Computed values

Ge₃Te₄ [R3̄m] was studied in r2SCAN+rVV10, where its single-layer strain on separation from the parent crystal equals -0.3 %, its bulk layer spacing d equals 13.69 Å and its shortest distance between atoms in adjacent layers equals 3.96 Å.
Ba₂MgPt [R3m] was studied in r2SCAN+rVV10, where its single-layer strain on separation from the parent crystal equals 0.0 %, its bulk layer spacing d equals 8.44 Å and its shortest distance between atoms in adjacent layers equals 4.86 Å.
Within r2SCAN+rVV10, CaCoB [P4/nmm] is found to have a single-layer strain on separation from the parent crystal of -0.6 %, a bulk layer spacing d of 8.02 Å and a shortest distance between atoms in adjacent layers of 4.19 Å.
CoS [C2/m] was studied in r2SCAN+rVV10, where its single-layer strain on separation from the parent crystal equals 0.0 %, its bulk layer spacing d equals 5.90 Å and its shortest distance between atoms in adjacent layers equals 3.64 Å.